DFT results

Formula & Symmetry & Method & Result \\
\hline
RbGe2Cl5 & Cmcm & r2SCAN+rVV10 & hole mass along the a-axis 0.19 m₀; c-axis hole mass m$_{h}$,c 5.2 m₀; hole effective mass along the b axis 46 m₀ \\
Au1 Ir1 Pt1 Zr1 & Pmmm & HSE06 hybrid DFT & K$_{0}$ 233 GPa \\